Computed values

With r²SCAN, we obtain for CdGaPS in R3m (remark: signs depend on the cell's orientation) a second-harmonic coefficient (d33) of 41.8 pm/V, a second-harmonic coefficient (d22) of -26.3 pm/V and a second-harmonic coefficient (d31) of -16.1 pm/V. With r²SCAN, we obtain for La3WO6(BO3) in P6_3 (remark: signs depend on the cell's orientation) a second-harmonic coefficient (d33) of -0.81 pm/V and a second-harmonic coefficient (d31) of 0.49 pm/V. With r²SCAN, we obtain for Sr6Bi2O11 in P1 (remark: signs depend on the cell's orientation) a second-harmonic coefficient (d23) of -2.33 pm/V, a second-harmonic coefficient (d13) of -1.79 pm/V, a second-harmonic coefficient (d14) of 1.49 pm/V, a second-harmonic coefficient (d11) of 1.47 pm/V, a second-harmonic coefficient (d12) of -1.03 pm/V and a second-harmonic coefficient (d22) of 0.55 pm/V. With r²SCAN, we obtain for sulvanite-type Cu3NbSe4 (remark: signs depend on the cell's orientation) a second-harmonic coefficient (d14) of -11.1 pm/V.